crystal & symmetry & functional & result \\
\hline
Ag$_{2}$ZnCoF$_{6}$ & P2$_{1}$/c & r²SCAN+U & number of 2p electrons per fluorine atom in filled states 5.7; VBM-referenced center of mass of the occupied F 2p partial DOS -4.00 eV \\
Sc$_{13}$In$_{2}$ & P$\bar{1}$ & DFT (r2SCAN) & number of 3d electrons per scandium atom in filled states 1.8; Sc 3d-band center vs. E$_{F}$ (occupied states) -0.90 eV; number of 5s electrons per indium atom in filled states 1.3; In 5s-band center vs. E$_{F}$ (occupied states) -5.87 eV; number of 5p electrons per indium atom in filled states 2.9; In 5p-band center vs. E$_{F}$ (occupied states) -1.97 eV \\